Task: estimate the HSE06 + spin-orbit coupling result for cubic magnesium stannide.
Answer: electrical conductivity per relaxation time σ/τ of the undoped material at 300 K 1.1 ×10¹⁸ per Ω m s, electrical conductivity per relaxation time σ/τ of the undoped material at 600 K 3.9 ×10¹⁸ per Ω m s and electrical conductivity per relaxation time σ/τ of the undoped material at 900 K 8.5 ×10¹⁸ per Ω m s

Q: What does r2SCAN give for MgInAlTe4 (#82)?
A: The formation energy is -0.68 eV atom⁻¹.

Q: What does r2SCAN give for the (131) surface of Ca5P8 (C2/m) (ending in P over P and Ca5P4)?
A: The E_surf is 0.65 J/m2.

Task: estimate the PBEsol result for YSc4InN6 (Pmmm).
Answer: vt (polycrystal) 5.020 km s⁻¹ and θD from the mean sound velocity 723.4 K

Task: estimate the r2SCAN result for BaMn2AsP (#107).
Answer: magnetic moment 0.00 μB per atom

Q: What does r2SCAN give for CaAg10Al2 (#69)?
A: The resistivity × MFP, worst axis is 16.6 ×10⁻¹⁶ Ω m².

Task: estimate the r2SCAN+U+rVV10 result for CsTlCoCl6 (C2).
Answer: electron effective mass at 2° from the a axis 1.9 m₀, me* (2° from c*) 2.4 m₀ and electron mass parallel to the b-axis 3.1 m₀

Task: estimate the r2SCAN+rVV10 result for SbAs2 (#12).
Answer: Sb 5s contribution to N(EF) in states per eV per Sb atom 0.012, Sb 5p contribution to N(EF) in states per eV per Sb atom 0.052, As 4s contribution to N(EF) in states per eV per As atom 0.013 and As 4p contribution to N(EF) in states per eV per As atom 0.053